Simulation summary

Crystal	Symmetry	Method	Result
ZrTiFe₄	#164	DFT-r2SCAN	Zr atomic magnetic moment μ(Zr) -0.65 Bohr magnetons; Ti atomic magnetic moment μ(Ti) -1.10 Bohr magnetons
NiPtF₆	#163	r2SCAN+U	Ni atomic magnetic moment μ(Ni) 1.74 Bohr magnetons
Ce₃Pu₂O₉	#119	r2SCAN+U	Pu atomic magnetic moment μ(Pu) 4.02 Bohr magnetons
Cs₂FeMoS₄	#70	r2SCAN+rVV10	Fe atomic magnetic moment μ(Fe) 2.84 Bohr magnetons; Mo atomic magnetic moment μ(Mo) -0.81 Bohr magnetons; S atomic magnetic moment μ(S) 0.03 Bohr magnetons